DFT results

When Eu-151 Moessbauer spectrometry of Ga-1212 Sr₂EuCu₂GaO₇ is calculated with r2SCAN, the Eu IS vs. EuF₃ is 0.3 mm/s.
We ran r2SCAN on Eu-151 Moessbauer spectrometry of EuZrSi₃O₉ (P6̄c2) and found that its Eu IS vs. EuF₃ is -15.2 mm/s, its Eu quadrupole interaction eQV_zz is 18.28 mm/s, its electric field gradient V_zz at Eu is 14.5 ×10²¹ V/m² and its Eu quadrupolar asymmetry parameter η_Q is 0.00.